Calculated properties

Q: What does the learned potential PET-MAD (on structures that it relaxed and DFT didn't) give for Li2ZnO2 (Fdd2) (ion: Li, by: vacancy)?
A: The Li vacancy migration barrier from a machine-learned potential is 0.50 eV and the ML-potential V_Li diffusion barrier E_mig for transport in all three directions is 0.58 eV.